formula  symmetry  system  theory  total magnetic moment per atom [μ_B/atom]
chalcopyrite LiInTe2  I-42d  -  HSE06 hybrid DFT  0.00
Zr4V2In3C3  C2/c  -  r2SCAN meta-GGA  0.00
Mn2Ge  P63/mmc  -  r2SCAN meta-GGA  0.00
Pt3Cu4Zn  Immm  -  r2SCAN meta-GGA  0.00
ordered Hf0.5Ti1.5Sb  Pmc21  -  r2SCAN meta-GGA  0.00
PuCaBa2O6  C2/m  -  r2SCAN meta-GGA  0.00
1T-NbS2  P-3m1  -  optB86b-vdW  0.00
V2MnCo  P4/mmm  -  r2SCAN meta-GGA  0.48
Cu2K2RbCl6  C2/m  -  r2SCAN+rVV10  0.09
HfPb5Si4O15  P1  -  r2SCAN meta-GGA  0.00
Rh7Ba8SbF40  P-1  -  r2SCAN meta-GGA  0.00
Ti2MnZnO6  R3  -  r2SCAN+U  0.00
PtCa2K3O6  C2/m  -  r2SCAN meta-GGA  0.08
NpIn3La2Te6  C2/m  -  r2SCAN+rVV10  0.00
CrCaO2  P4/mmm  -  r2SCAN+U  0.00
A7 Sb  -  -  rev-vdW-DF2  0.00
Ag2CoY3  P4/mmm  -  r2SCAN+rVV10  0.11
Ga2InSc5  I4/mcm  -  r2SCAN meta-GGA  0.16
Au3CuNi2Pt6Co4  P1  -  DFT (PBEsol)  0.63
CeK2CsF6  R3  -  r2SCAN+U  0.10
MnPt3Ga  C2/c  -  r2SCAN meta-GGA  0.00
Ni6(P3O10)(P2O7)2  P21/m  -  r2SCAN+U  0.32
1T-VS2  P-3m1  applied [11-20]–[0001] shear of +1.12%  r2SCAN meta-GGA  0.33
Y2Ir2O7  Fd-3m  -  r2SCAN meta-GGA  0.18